Simulation summary

Task: estimate the hybrid DFT (HSE06) result for zinc-blende copper monoxide (-2.4% [110] uniaxial strain) (remark: doubtful: the cells may differ in a second way, such as a distortion that only some of them made, so their differences needn't come from the stated change).
Answer: lowest optical phonon frequency at Γ (imaginary shown as negative) 204.4 cm-1

Q: What does DFT (PBEsol) give for Al₂GaSb₃ (space group Imm2, No. 44)?
A: The lowest optical phonon frequency at Γ (imaginary shown as negative) is 56.04 cm-1, the lattice thermal conductivity at 300 K, averaged over x, y and z is 34.04 W m⁻¹ K⁻¹ and the average lattice thermal conductivity of the isotopically pure crystal at 300 K is 34.72 W m⁻¹ K⁻¹.

Q: What does DFT (r2SCAN) give for MgHg4STe4 (space group I-4m2) (+1.5% biaxial strain in the (001) plane, other dimensions held)?
A: The lowest optical phonon frequency at Γ (imaginary shown as negative) is 12.64 cm-1.

Q: What does DFT (r2SCAN) give for K3Sc2AlSb3H3 (space group R3)?
A: The lowest optical phonon frequency at Γ (imaginary shown as negative) is 36.11 cm-1, the ε∞ (isotropic average) is 5.905 and the long-wavelength index of refraction (isotropic average) is 2.430.

Q: What does DFT (r2SCAN) give for NiAlSb (space group F-43m)?
A: The lowest optical phonon frequency at Γ (imaginary shown as negative) is 206.7 cm-1.

Task: estimate the PET-OMat-S (machine-learned potential) result for Cd₆S₂SeTe₃ (space group P3m1, No. 156).
Answer: lowest optical phonon frequency at Γ (imaginary shown as negative) 17.82 cm-1, lattice thermal conductivity at 300 K, averaged over x, y and z 2.845 W m⁻¹ K⁻¹, lattice contribution to the thermal conductivity normal to the c axis at 300 K 2.810 W m⁻¹ K⁻¹, c-axis lattice thermal conductivity at 300 K 2.916 W m⁻¹ K⁻¹ and average lattice thermal conductivity of the isotopically pure crystal at 300 K 2.880 W m⁻¹ K⁻¹

Task: estimate the DFT (PBEsol) result for CdLi₂I₄ (space group Cmmm, No. 65).
Answer: lowest optical phonon frequency at Γ (imaginary shown as negative) 44.82 cm-1, ε∞ (isotropic average) 4.827 and long-wavelength index of refraction (isotropic average) 2.197

Task: estimate the DFT (PBEsol) result for aluminium nitride (space group Fm3̄m, No. 225) (biaxial ε∥ = -2.4%, (001) plane).
Answer: lowest optical phonon frequency at Γ (imaginary shown as negative) 367.8 cm-1, ε∞ (isotropic average) 5.081, long-wavelength index of refraction (isotropic average) 2.254 and birefringence (ne − no) 0.048
In the lab, unstrained AlN (P63mc) shows an electronic permittivity of 4.6 and a refractive index of 2.15 (infrared).

Q: What does rVV10 give for WMo2S2Se4 (space group Cm) (+2.4% uniaxial strain along [010])?
A: The lowest optical phonon frequency at Γ (imaginary shown as negative) is 89.35 cm-1.

Task: estimate the HSE12s result for Ga₄NPAs₂ (space group P4̄2m, No. 111).
Answer: lowest optical phonon frequency at Γ (imaginary shown as negative) 99.50 cm-1

Task: estimate the HSE06+D3 result for 1T-platinum disulphide (space group P3̄m1, No. 164) (biaxial ε∥ = -1.5%, (101̄0) plane).
Answer: lowest optical phonon frequency at Γ (imaginary shown as negative) 328.3 cm-1

Task: estimate the DFT (r2SCAN) result for Sc2AlN3 (space group Immm) (-1.5% uniaxial strain along [001]).
Answer: lowest optical phonon frequency at Γ (imaginary shown as negative) -95.79 cm-1

Q: What does MACE-MPA-0 (machine-learned potential) give for Ga5P2As3 (space group I-4m2)?
A: The lowest optical phonon frequency at Γ (imaginary shown as negative) is 62.42 cm-1.

Q: What does DFT (r2SCAN) give for VLi₃S₃Se (space group R3m, No. 160)?
A: The lowest optical phonon frequency at Γ (imaginary shown as negative) is 68.53 cm-1.

Task: estimate the DFT (r2SCAN) result for TbRu2B2 (space group I4/mmm).
Answer: lowest optical phonon frequency at Γ (imaginary shown as negative) 92.76 cm-1

Task: estimate the DFT (PBEsol) result for IrRuTiMg (space group F4̄3m, No. 216).
Answer: lowest optical phonon frequency at Γ (imaginary shown as negative) 160.5 cm-1

Task: estimate the HSE06+D3(BJ) result for ordered W₀.₅Mo₀.₅S₁.₇₅Se₀.₂₅ (space group P3m1, No. 156) (biaxial ε∥ = -0.75%, (0001) plane).
Answer: lowest optical phonon frequency at Γ (imaginary shown as negative) 24.48 cm-1

Task: estimate the hybrid DFT (HSE06) result for ordered PbSnSeS₀.₅Te₀.₅ (space group Cm, No. 8) (biaxial ε∥ = +3%, (001) plane) (remark: doubtful: the cells may differ in a second way, such as a distortion that only some of them made, so their differences needn't come from the stated change).
Answer: lowest optical phonon frequency at Γ (imaginary shown as negative) -45.60 cm-1

Task: estimate the DFT (LDA) result for ordered SnS₀.₄Te₀.₆ (space group Cm, No. 8).
Answer: lowest optical phonon frequency at Γ (imaginary shown as negative) 34.59 cm-1

Q: What does HISS give for AgTaCl6 (space group R-3) (at 1.5 GPa)?
A: The lowest optical phonon frequency at Γ (imaginary shown as negative) is 46.35 cm-1.

Task: estimate the MACE-MPA-0+D3(BJ) (machine-learned potential) result for HfCdN₂ (space group I4̄2d, No. 122).
Answer: lowest optical phonon frequency at Γ (imaginary shown as negative) 85.86 cm-1

Task: estimate the SevenNet-l3i5 (machine-learned potential) result for Ta₄C₃Si (space group Pmm2, No. 25) (remark: doubtful: it relaxed to a cell whose proportions differ from the given one's by over 8%).
Answer: lowest optical phonon frequency at Γ (imaginary shown as negative) 33.91 cm-1

Q: What does r2SCAN+rVV10 give for Mo₂WSTe₃Se₂ (space group Cm, No. 8) (biaxial ε∥ = -3%, (001) plane)?
A: The lowest optical phonon frequency at Γ (imaginary shown as negative) is 87.74 cm-1.

Task: estimate the DFT (PBEsol) result for Ga₂ScLa (space group P4/mmm, No. 123) (-0.5% [001] uniaxial strain).
Answer: lowest optical phonon frequency at Γ (imaginary shown as negative) 89.32 cm-1